Calculated properties

crystal	functional	calculated extension of empty surface states into the gap from the conduction band edge [eV]	calculated extent of occupied surface states into the band gap [eV]	calculated combined extension of occupied and unoccupied surface states into the gap [eV]
cristobalite-type boron phosphate	a search for surface states (r2SCAN)	0.04	1.53	1.57